Calculated properties

At the r2SCAN level, B2CoMn (Pmc21) shows an absolute value of eQV_zz/h at the cobalt nucleus of 19.3 MHz and a highest pure quadrupole resonance frequency of cobalt of 3.96 MHz.
According to r2SCAN, SrGa2Sn4 (Cmmm) has an absolute value of eQV_zz/h at the gallium nucleus of 6.10 MHz and a highest pure quadrupole resonance frequency of gallium of 3.23 MHz.
At the r2SCAN level, LaNb2O7Rb2 (Cmcm) shows an absolute value of eQV_zz/h at the lanthanum nucleus of 35.5 MHz, a highest pure quadrupole resonance frequency of lanthanum of 7.56 MHz, a principal EFG component Vzz at the Nb site of -4.02 ×10²¹ V/m², an asymmetry parameter η of the Nb EFG tensor of 0.19, an absolute value of eQV_zz/h at the niobium nucleus of 31.1 MHz and a highest pure quadrupole resonance frequency of niobium of 5.16 MHz.
According to r2SCAN, GaGeSr (P-6m2) has an absolute value of eQV_zz/h at the gallium nucleus of 4.91 MHz, a highest pure quadrupole resonance frequency of gallium of 2.46 MHz, a principal EFG component Vzz at the Ge site of -5.63 ×10²¹ V/m², an asymmetry parameter η of the Ge EFG tensor of 0.00, an absolute value of eQV_zz/h at the germanium nucleus of 26.7 MHz and a highest pure quadrupole resonance frequency of germanium of 4.44 MHz.
At the r2SCAN level, RbNaTa2O6 (P4/mmm) shows an absolute value of eQV_zz/h at the sodium nucleus of 0.159 MHz, a highest pure quadrupole resonance frequency of sodium of 0.079 MHz, a principal EFG component Vzz at the Ta site of -1.01 ×10²¹ V/m², an asymmetry parameter η of the Ta EFG tensor of 0.00, an absolute value of eQV_zz/h at the tantalum nucleus of 77.6 MHz and a highest pure quadrupole resonance frequency of tantalum of 16.6 MHz.
At the r2SCAN level, Ag3ZnGa (C2/m) shows an absolute value of eQV_zz/h at the gallium nucleus of 27.8 MHz and a highest pure quadrupole resonance frequency of gallium of 14.8 MHz.
At the r2SCAN level, BaSc(AsO4)2 (C2/m) shows an absolute value of eQV_zz/h at the scandium nucleus of 4.78 MHz, a highest pure quadrupole resonance frequency of scandium of 1.02 MHz, a principal EFG component Vzz at the As site of 4.23 ×10²¹ V/m², an asymmetry parameter η of the As EFG tensor of 0.19, an absolute value of eQV_zz/h at the arsenic nucleus of 31.8 MHz and a highest pure quadrupole resonance frequency of arsenic of 16.0 MHz.
According to r2SCAN, Mn4RuTa (F-43m) has an absolute value of eQV_zz/h at the manganese nucleus of 36.4 MHz, a highest pure quadrupole resonance frequency of manganese of 10.9 MHz, a principal EFG component Vzz at the Ru site of 1.09 ×10²¹ V/m², an asymmetry parameter η of the Ru EFG tensor of 0.20, an absolute value of eQV_zz/h at the ruthenium nucleus of 12.1 MHz and a highest pure quadrupole resonance frequency of ruthenium of 3.60 MHz.
According to r2SCAN+U+rVV10, CeCl6Ni (P-31m) has an absolute value of eQV_zz/h at the chlorine nucleus of 15.0 MHz and a highest pure quadrupole resonance frequency of chlorine of 8.57 MHz.
According to r2SCAN+rVV10, C9H5ClCrO3 (P212121) has an absolute value of eQV_zz/h at the chlorine nucleus of 72.7 MHz and a highest pure quadrupole resonance frequency of chlorine of 36.5 MHz.
At the r2SCAN level, BaH4I2O10·2H2O (C2/c) shows an absolute value of eQV_zz/h at the iodine nucleus of 212 MHz and a highest pure quadrupole resonance frequency of iodine of 59.7 MHz.
According to r2SCAN, LaCoPN (P4/nmm) has an absolute value of eQV_zz/h at the nitrogen nucleus of 1.10 MHz and a highest pure quadrupole resonance frequency of nitrogen of 0.823 MHz.
According to r2SCAN, BiLi3Mg2O6 (C2/m) has an absolute value of eQV_zz/h at the magnesium nucleus of 1.81 MHz and a highest pure quadrupole resonance frequency of magnesium of 0.542 MHz.
According to r2SCAN, AsAuEu (P63/mmc) has an absolute value of eQV_zz/h at the arsenic nucleus of 126 MHz and a highest pure quadrupole resonance frequency of arsenic of 62.9 MHz.
At the r2SCAN+rVV10 level, BiIn2Sb (P-4m2) shows an absolute value of eQV_zz/h at the bismuth nucleus of 11.3 MHz, a highest pure quadrupole resonance frequency of bismuth of 1.88 MHz, a principal EFG component Vzz at the Sb site of -0.64 ×10²¹ V/m², an asymmetry parameter η of the Sb EFG tensor of 0.00, an absolute value of eQV_zz/h at the antimony nucleus of 8.39 MHz and a highest pure quadrupole resonance frequency of antimony of 2.52 MHz.
At the r2SCAN+rVV10 level, Bi4InSr (Cmcm) shows an absolute value of eQV_zz/h at the indium nucleus of 176 MHz and a highest pure quadrupole resonance frequency of indium of 28.1 MHz.